Simulation summary

Task: estimate the PET-MAD-S 1.6 (machine-learned potential) result for MoTi<sub>3</sub>CN [Amm2].
Answer: shear modulus (VRH average) 109.6 GPa, E<sub>Hill</sub> 281.6 GPa, Poisson's ratio from the Hill-averaged bulk and shear moduli 0.284, v<sub>L</sub> (polycrystal) 7.871 km/s, shear sound speed (polycrystalline) 4.319 km/s and θ<sub>D</sub> from elastic constants 617.6 K

Q: What does r²SCAN give for the (010) surface of Sc7AsS5 [Cmcm] (ending in As over 2 S and 2 Sc)?
A: The work function is 4.46 eV.

Q: What does r²SCAN give for In<sub>3</sub>NpF<sub>7</sub> (indium neptunium fluoride) [Cm]?
A: The Np-projected spin moment magnitude from a calculation with spin-orbit coupling is 2.42 μ_B and the total spin moment M<sub>spin</sub> with spin–orbit coupling (SOC) is 2.87 μB per formula unit.

Task: estimate the LDA result for intermetallic MgNbNi<sub>2</sub> [P4/mmm].
Answer: lowest zone-centre optic mode frequency (negative when imaginary) 160.9 cm^-1

Task: estimate the HSE result for ZnIr2Se4 [Fd-3m].
Answer: electronic contribution to the dielectric constant 10.5, refractive index 3.24, linear birefringence 0.000, electronic zero-frequency reflectivity R(0) 0.279 and electronic polarizability volume 26.2 Å³ per formula unit

Task: estimate the r²SCAN+rVV10 result for a trigonal Co<sub>2</sub>AlSi<sub>2</sub>(11-20)/spinel Ag<sub>2</sub>MoO<sub>4</sub>(110) junction (remark: this method failed a lab check: work of separation).
Answer: work of separation W<sub>sep</sub> 1.99 J m-2

Q: What does r²SCAN give for La<sub>2</sub>HgGe<sub>2</sub> (lanthanum mercury germanide) [P4/mbm]?
A: The ε<sub>2</sub>^inter(3 eV) is 13 and the ε<sub>2</sub>^inter(5 eV) is 8.3.

Q: What does r²SCAN with HSE06 band edges give for C on O's site in Li2O2 [P-62m] (site 4h at 1/3 2/3 0.19) (remark: further charges may be stable)?
A: The ε(-/2-) − E<sub>v</sub> is 2.26 eV and the E<sub>c</sub> − ε(-/2-) is 1.97 eV.

Q: What does r²SCAN give for K<sub>2</sub>CrPu<sub>3</sub>O<sub>12</sub> (potassium chromium plutonium oxide) [C2/m]?
A: The magnetization is 0.31 T.

Q: What does r²SCAN+rVV10 give for C<sub>13</sub>H<sub>14</sub>Br<sub>2</sub> [P-1]?
A: The shortest C–H bond length is 1.08 angstrom, the shortest C–C distance is 1.46 angstrom and the shortest C–Br bond length is 1.93 angstrom.

Task: estimate the r²SCAN result for Ni<sub>2</sub>TiGe (nickel titanium germanide) [Fm-3m].
Answer: ε<sub>2</sub>^inter(3 eV) 21 and ε<sub>2</sub>^inter(5 eV) 8.1

Task: estimate the r²SCAN+SOC result for Zr<sub>La</sub> in LaY<sub>2</sub>AlC (lanthanum yttrium aluminum carbide) [P2/m] (substituted fraction x = 1/6).
Answer: density of states N(E) averaged over approximately E<sub>F</sub> ± 0.4 eV 0.382 states/eV per atom